First-principles data

We ran r²SCAN+rVV10 on IrAsS3 (space group P2/m, no. 10) and found that its magnetic moment per formula unit is 0.00 μB.
We ran DFT (r2SCAN) on ZrTiCl4F2 (space group I4/mmm, no. 139) (remark: another spin order may be lower) and found that its magnetic moment per formula unit is 2.00 μB.
When Tl2ZrO3 (space group Cmcm) is calculated with HSEsol, the magnetic moment per formula unit is 0.00 μB.
We ran r²SCAN+U on Li2Mn9GeO12 (space group P3m1, no. 156) and found that its magnetic moment per formula unit is 0.00 μB.
When Y4As3 (space group R-3m) is calculated with DFT (r2SCAN), the magnetic moment per formula unit is 0.00 μB.
When MnInSn (space group I4mm, no. 107) is calculated with WC (remark: another spin order may be lower), the magnetic moment per formula unit is 3.38 μB.
When IrF4 (space group Fdd2, no. 43) is calculated with DFT (LDA) (remark: doubtful: the smearing may have much effect on the result), the magnetic moment per formula unit is 0.74 μB.
We ran r²SCAN+rVV10 on Hg2I3Br (space group Cm, no. 8) and found that its magnetic moment per formula unit is 0.00 μB.
When Mn5FeCo4 (space group P4/mmm, no. 123) is calculated with DFT (r2SCAN) (remark: doubtful), the magnetic moment per formula unit is 19.16 μB.
When Ba2Sr2LaAl3Ta2O15 (space group R-3m, no. 166) is calculated with DFT (r2SCAN), the magnetic moment per formula unit is 0.00 μB.
When Co4PtCu (space group Pmm2) is calculated with BEEF-vdW (remark: another spin order may be lower), the magnetic moment per formula unit is 7.15 μB.
We ran DFT (r2SCAN) on TiFe2Al (space group P4/mmm) (remark: other calculations of this phase find no net moment) and found that its magnetic moment per formula unit is 0.67 μB.
When SrIrF7 (space group C2/m, no. 12) is calculated with DFT (PBE), the magnetic moment per formula unit is 0.00 μB.
We ran r²SCAN+rVV10 on Sc3SnO (space group Pm-3m, no. 221) and found that its magnetic moment per formula unit is 0.00 μB.
When Lu2CuFeO5 (space group P31m, no. 157) is calculated with r²SCAN+U, the magnetic moment per formula unit is 0.00 μB.
When Ag2Co6CuIrAl6 (space group I4mm, no. 107) is calculated with DFT (LDA) (remark: another spin order may be lower), the magnetic moment per formula unit is 6.89 μB.
We ran r²SCAN+rVV10 on PbTi2SnO6 (space group P4mm) and found that its magnetic moment per formula unit is 0.00 μB.
We ran DFT (r2SCAN) on Ni3Os5 (space group P-6m2, no. 187) and found that its magnetic moment per formula unit is 0.00 μB.
When BaAgPuSe3 (space group Cmcm, no. 63) is calculated with r²SCAN+rVV10, the magnetic moment per formula unit is 5.00 μB.
When La2Co2O3Te2 (space group I4/mmm, no. 139) is calculated with DFT (r2SCAN), the magnetic moment per formula unit is 0.00 μB.
When Y2Fe14B (space group P42/mnm, no. 136) is calculated with hybrid DFT (HSE06), the magnetic moment per formula unit is 36.29 μB.
We ran LAK on Ti2Nb3CrN6 (space group P3m1, no. 156) (remark: another spin order may be lower) and found that its magnetic moment per formula unit is 2.38 μB.
We ran HSE12s on CoPt3 (space group C2/m) and found that its magnetic moment per formula unit is 3.56 μB.
When (SBrF2)(BF4) (space group Cm, no. 8) is calculated with r²SCAN+D3, the magnetic moment per formula unit is 0.00 μB.